r²SCAN+rVV10 predicts that Pnma Cr3C(001) on Fm-3m CaO(100) has a closest atomic contact across the interface of 2.07 Å and a dipole potential step across the interface of 3.52 eV.

r²SCAN+rVV10 gives P42/mnm MoO2(101) on P63/mmc Na3P(0001) a closest atomic contact across the interface of 2.18 Å and a dipole potential step across the interface of 1.84 eV.

r²SCAN+rVV10 gives TbN(100) with a SrRuO3(101) overlayer a closest atomic contact across the interface of 2.17 Å and a dipole potential step across the interface of 1.44 eV.

r²SCAN+rVV10 gives F-43m SiC(100) on Fm-3m LiBr(100) a closest atomic contact across the interface of 1.99 Å.

r²SCAN+rVV10 gives Bi2Te3(0001) with a Zr3O(0001) overlayer a closest atomic contact across the interface of 2.82 Å.

r²SCAN+rVV10 predicts that P4/mbm Mo3B2(201) on Pnma ThSe2(101) has a closest atomic contact across the interface of 2.12 Å and a dipole potential step across the interface of -0.546 eV.

r²SCAN+rVV10 predicts that Si3Ge(110) [diamond structure (100)] with a HfSiS(001) overlayer has a closest atomic contact across the interface of 2.29 Å and a dipole potential step across the interface of -0.0292 eV.

r²SCAN+rVV10 gives Pm-3m LuMg(110) on Pnma YAlO3(100) a closest atomic contact across the interface of 2.12 Å and a dipole potential step across the interface of 1.19 eV.

r²SCAN+rVV10 gives GaP(100) with a PdS2(001) overlayer a closest atomic contact across the interface of 2.28 Å and a dipole potential step across the interface of -1.35 eV.

r²SCAN+rVV10 predicts that Cmcm CaAg(010) on Cmcm TiSi2(010) has a closest atomic contact across the interface of 2.73 Å and a work function difference (film minus the substrate) of -2.59 eV.

r²SCAN+rVV10 gives Sr2B2O5(001) with a VNi3(101) overlayer a closest atomic contact across the interface of 1.97 Å and a dipole potential step across the interface of 2.47 eV.

r²SCAN+rVV10 gives CdSnAs2(100) with an InGaSb2(001) [zincblende (100)] overlayer, fit 3 a minimum atom–atom separation across the interface of 2.43 Å.

r²SCAN+rVV10 gives LaP(100) with a ZnGa2O4(100) overlayer a closest atomic contact across the interface of 2.23 Å and a dipole potential step across the interface of 2.24 eV.

r²SCAN+rVV10 predicts that I41md NbP(001) on I4/m Ti5Se4(110) has a closest atomic contact across the interface of 2.54 Å.

r²SCAN+rVV10 predicts that InGaP2(112) [zincblende (110)] with a ZrB2(10-11) overlayer has a closest atomic contact across the interface of 1.95 Å and a dipole potential step across the interface of -0.319 eV.

r²SCAN+rVV10 gives NbAs(001) with a Pd7Se2(001) overlayer a closest atomic contact across the interface of 2.49 Å.

r²SCAN+rVV10 gives P63/mmc Pm(0001) on Fm-3m MgS(100) a closest atomic contact across the interface of 2.80 Å and a dipole potential step across the interface of 0.89 eV.

r²SCAN+rVV10 gives SrGa4O7(100) with a TaN(10-10) (P-6m2) overlayer a closest atomic contact across the interface of 1.92 Å and a dipole potential step across the interface of -0.878 eV.

r²SCAN+rVV10 gives CuAlTe2(001) with a Mo(100) overlayer a closest atomic contact across the interface of 2.66 Å and a dipole potential step across the interface of -1.36 eV.

r²SCAN+rVV10 gives Bi2TeO6(110) with a Ti3InN(111) overlayer a closest atomic contact across the interface of 1.78 Å and a dipole potential step across the interface of 0.13 eV.

r²SCAN+rVV10 gives InSe(0001) (P63/mmc) with a Hf5Al3N(0001) overlayer a closest atomic contact across the interface of 2.13 Å and a dipole potential step across the interface of -1.92 eV.

r²SCAN+rVV10 gives P63/m Ti3Se4(10-10) on Cmc21 ZrGeTe4(010) a closest atomic contact across the interface of 2.60 Å and a dipole potential step across the interface of -0.919 eV.

r²SCAN+rVV10 predicts that BaCu2O2(100) with a TiSb2(110) overlayer has a closest atomic contact across the interface of 1.94 Å and a dipole potential step across the interface of 2.23 eV.

r²SCAN+rVV10 predicts that trigonal Si3N4(10-10) with a Zn(0001) overlayer has a closest atomic contact across the interface of 1.93 Å and a dipole potential step across the interface of -0.155 eV.